Calculated properties

monoclinic AlNbO4 (C2/m), vacancy on the O sublattice (VO), 4i site at (0.37, 0, 0.81) by r2SCAN with HSE06 band edges → transition level above valence band (+2/+1) 3.25 eV, transition level below conduction band (+2/+1) 1.42 eV
AlBaMgSn2 (I-4m2), under +2.25% shear between [001] and [100] by DFT (PBEsol) (remark: without LO-TO splitting) → highest zone-center phonon frequency 238 cm⁻¹
Sc4In2C (I4/mmm) by MACE-MPA-0 (machine-learned potential) (remark: doubtful: the cell is unstable against strain in DFT) → elastic constant C11 112.3 GPa, elastic constant C12 31.60 GPa, elastic constant C13 34.82 GPa, elastic constant C33 108.5 GPa, elastic constant C44 -17.06 GPa
Mo2S2Se2Te2W (P3m1) by r2SCAN+rVV10 → volume 21.9 Å³ per atom
AlB4Ga (C2/m) by DFT (PBEsol) → density of states within about 0.4 eV of the Fermi level 0.138 states/eV per atom, energy relative to the Immm order 2.892 meV/atom
Al3CuGe2Ti3 (P-62m) by r2SCAN meta-GGA → mean interband ε2 from 800 to 2500 nm 39
C22H42Si2 (P-1) by r2SCAN+rVV10 → bulk modulus 10 GPa
Sr2Ga5Al3 (P-4m2) by r2SCAN meta-GGA → states at the Fermi level per eV per atom of its element (Sr 4d) 0.14, states at the Fermi level per eV per atom of its element (Ga 4s) 0.043, states at the Fermi level per eV per atom of its element (Ga 4p) 0.17, states at the Fermi level per eV per atom of its element (Al 3p) 0.16
Mg2Er/4H-SiC(0001) stack by r2SCAN meta-GGA → interface energy 0.90 J/m²
O2PbV (R-3m), uniaxial [1-100] strain of +1% by r2SCAN meta-GGA → lowest optical phonon at the zone centre (negative if imaginary) 27.97 cm⁻¹
NaNbO2F2 (P21/c), at 300 K by r2SCAN meta-GGA → lattice thermal conductivity within one 100 nm grain (a) 1.1 W/(m K), lattice thermal conductivity within one 100 nm grain (b) 2.2 W/(m K), lattice thermal conductivity within one 100 nm grain (c) 2.6 W/(m K)
C5H6MnN2O6 (P21/c) by HSE06 hybrid DFT → calculated least direct gap 4.02 eV